First-principles data

HoCrO4 in I4122 was studied in HSE (remark: 4f levels left out), where its computed least direct gap equals 2.33 eV.

Within r²SCAN, sabinaite (Na4Zr2TiO4(CO3)4) is found to have a quadrupole coupling size (Ti) of 52.3 MHz and a highest NQR line (Ti) of 11.0 MHz.

Within HSE, AuTe2I in Pmma is found to have a computed band gap of 0.00 eV.

Within r2SCAN+rVV10 shifted to the HSE06 gap, Na3LiBr4 in Cmmm is found to have an onset of direct absorption at 1 per μm of 5.62 eV, a computed onset above band gap of 0.01 eV, an onset of direct absorption at 10 per μm of 6.33 eV, a direct absorption at 589 nm of 0.00 per μm and an efficiency of an ideal solar cell 0.5 μm thick by direct absorption of 0.0 %.

Within r2SCAN+rVV10 with HSE06 band edges, R-3m RbHoSe2(10-14) on P21/c ZrO2(110) (remark: 4f levels left out) is found to have a valence offset (film less substrate) of 2.24 eV and a conduction offset (film less substrate) of -0.39 eV.

Within r2SCAN+rVV10, PuBr2 in P-3m1 is found to have a net magnetic moment of 2.00 μB per atom.

Hole carriers in perovskite SrHfS3 in Pnma was studied in r2SCAN + SOC, where its Seebeck coefficient at 900 K (doping 1e+18 per cm³) equals 693 μV/K, its Seebeck coefficient at 900 K (doping 1e+19 per cm³) equals 495 μV/K, its Seebeck coefficient at 900 K (doping 1e+20 per cm³) equals 305 μV/K and its Seebeck coefficient at 900 K (doping 1e+21 per cm³) equals 156 μV/K.

Cs2SrCaSb2 in P-4m2 was studied in r2SCAN+rVV10, where its formation energy equals -1.01 eV per atom.

Within r²SCAN, YNi4As2 in P42/mnm is found to have a resistivity at 300 K (a) of 57 μΩ cm and a resistivity at 300 K (c) of 26 μΩ cm.

Within AM05, NbNi2Al3 in P4/mmm is found to have a formation energy of -0.56 eV per atom.

Within r²SCAN, TiMnFeSn in F-43m is found to have a reflectance (450 nm) of 46 %, a reflectance (550 nm) of 51 %, a reflectance (633 nm) of 56 % and a reflectance (650 nm) of 56 %.

C2H4AgN5O5 in Cc was studied in r2SCAN+rVV10, where its nearest neighbours (N–H) equals 1.02 Å, its nearest neighbours (C–O) equals 1.22 Å, its nearest neighbours (O–N) equals 1.24 Å, its nearest neighbours (C–N) equals 1.37 Å and its nearest neighbours (Ag–N) equals 2.31 Å.

The (010) surface of TaPt2 in Immm was studied in r²SCAN, where its work function equals 5.24 eV.

Within r2SCAN+rVV10, SrNi2As2 in I4/mmm is found to have a bulk modulus of 62 GPa.

Within HSE, Ta3NbW2C3 in P3m1 is found to have a formation energy of -0.51 eV per atom.

Sr3Sc4O9 in R3 was studied in r²SCAN, where its elastic constant (C15) equals -0.1 GPa.

Within HSE, a neutral F vacancy (2-fold site) in FeBi2F8 in C2/m (33-atom cell) (remark: doubtful: the cells may be in different spin or electronic states, so their differences needn't come from the stated change) is found to have a computed widest gap near the Fermi level of 1.387 eV.

NaAlS2 in C2/c was studied in GGA-PBEsol, where its shear modulus (Hill average) equals 15.36 GPa, its Young's modulus (Hill average) equals 37.95 GPa, its Poisson's ratio (Hill average) equals 0.235, its longitudinal speed of sound in a polycrystal equals 4.468 km/s and its transverse speed of sound in a polycrystal equals 2.630 km/s.

Electrons in Cd2ZnTe2Se in Cmc21 was studied in HSE06 + SOC, where its Seebeck coefficient at 600 K (doping 1e+18 per cm³) equals -305 μV/K and its Seebeck coefficient at 600 K (doping 1e+19 per cm³) equals -132 μV/K.

The (0001) surface of RuCu in R-3m was studied in r²SCAN, where its work function equals 4.63 eV.

GeSiO4 in P21/c was studied in r²SCAN, where its lowest optical phonon at the zone centre (negative if imaginary) equals 201.2 cm⁻¹, its mean lattice thermal conductivity at 300 K equals 35.38 W/(m K) and its mean lattice thermal conductivity at 300 K with a single isotope of each element equals 37.05 W/(m K).

Within r2SCAN+rVV10, Rb2K3InBr6 in C2/m is found to have a mean electron effective mass of 0.80 electron masses.

Hf5C4O in Immm was studied in SevenNet-0 (machine-learned potential) (remark: without LO-TO splitting), where its highest zone-center phonon frequency equals 590 cm⁻¹.

Li18Cd11Sn9AsHS39 in P1 was studied in r²SCAN, where its net magnetic moment equals 0.00 μB per atom.

Within r2SCAN+rVV10 shifted to the HSE06 gap, Rb2LaCeSe4 in P2/m is found to have an onset of direct absorption at 1 per μm of 3.53 eV, a computed onset above band gap of 0.51 eV, an onset of direct absorption at 10 per μm of 4.88 eV, a direct absorption at 589 nm of 0.00 per μm and an efficiency of an ideal solar cell 0.5 μm thick by direct absorption of 2.0 %.

Within r2SCAN + SOC, CdZnF4 in I41/a is found to have a valence spin splitting of 0.00 meV, a valence spin splitting coefficient α of 0.00 eV Å, a conduction spin splitting of 0.00 meV and a conduction spin splitting coefficient α of 0.00 eV Å.

ScPdGe in P-62m was studied in r²SCAN, where its volume equals 17.1 Å³ per atom.

Within r²SCAN, B20 CrGe in P213 (spins tetrahedral) is found to have a net magnetic moment of 0.00 μB per atom.

C10H8I2N2Pt in C2/c (under 4 GPa pressure) was studied in rev-vdW-DF2 (remark: doubtful), where its mean electron effective mass equals 2.44 electron masses.

Within HSE06+BSE, AsFCl2 in Cm (at 2 GPa) is found to have a binding energy of the lowest direct exciton of 0.503 eV, an energy of the lowest bright exciton of 3.785 eV and a refractive index at 589 nm with excitons of 2.203.

Within r²SCAN, La3Pd5Al6 in Pmmn is found to have a formation energy of -0.82 eV per atom.

Mg9Si5 in R-3c was studied in r2SCAN shifted to the HSE06 gap, where its refractive index at 589 nm (across c) equals 5.36 and its refractive index at 589 nm (along c) equals 6.47.